| compound | space group | theory | result |
|---|---|---|---|
| monoclinic Ca₈H₁₆TeO₁₅ | Cm | r2SCAN+rVV10 | volume of the unit cell (80 atoms) 983.2 Å³ |
| tetragonal Cu₂Sr₂OSeF₂ | P4mm | r2SCAN | unit cell volume 127.7 Å³; number of atoms in the cell 8 |
| monoclinic Al₇Pt | C2/m | PBEsol | unit cell volume 247.0 Å³; number of formula units Z 2 |
| ScAl2BN4 | Pm | PET-OMat-S (machine-learned potential) | unit cell volume 82.43 Å³; number of formula units Z 1 |
| AuBiSe2 | P3m1 | PBE+D3(BJ) | unit cell volume (4 atoms) 115.1 Å³; volume per atom 28.76 Å³ |
| tetragonal Zn₅MnIr₂ | I4/mmm | PBEsol | unit cell volume 214.3 Å³; number of atoms in the cell 16 |
| tetragonal ordered Si₀.₅Ge₀.₅O₂ | I4₁md | rigid-ion Morse (force field) | volume of the unit cell (24 atoms) 213.5 Å³ |
| tetragonal IrBa₂H₅ | I4mm | PET-OMAD-S (machine-learned potential) | unit-cell volume 253.0 Å³; number of atoms in the cell 16; volume per atom 15.81 Å³ |
| hexagonal AgNa₂Sb | P6₃/mmc | r2SCAN+rVV10 | unit-cell volume 197.8 Å³; number of atoms in the cell 8; volume per atom 24.73 Å³ |
| cubic PdNi₃ | Fm3̄m | r2SCAN | unit cell volume (Z = 4) 189.8 Å³ |
| monoclinic Sr₃BaSbI₅ | P2/m | r2SCAN+rVV10 | unit cell volume (20 atoms) 903.6 Å³ |
| hexagonal Sn₅Nb₃Cs₂Br | P6̄m2 | r2SCAN | unit cell volume (11 atoms) 401.0 Å³ |
| cubic GeSe | Pm3̄m | rSCAN | volume of the conventional unit cell (Z = 1) 41.36 Å³ |
| tetragonal IrCa₃O₅ | P4/mmm | r2SCAN | volume of the conventional unit cell (Z = 1) 123.2 Å³ |
| monoclinic ZrTlS₂Cl | P2₁/m | HSE06 | volume of the unit cell (Z = 2) 273.8 Å³; volume per atom 27.38 Å³ |
| tetragonal CuIr₂Ti | I4/mmm | LDA | cell volume (Z = 2) 107.4 Å³ |